{"compound": "Na2SrCuH5", "space_group": "I4/mcm", "method": "DFT-r2SCAN", "unit cell volume (36 atoms) [Å³]": 441.0, "volume per atom [Å³]": 12.25}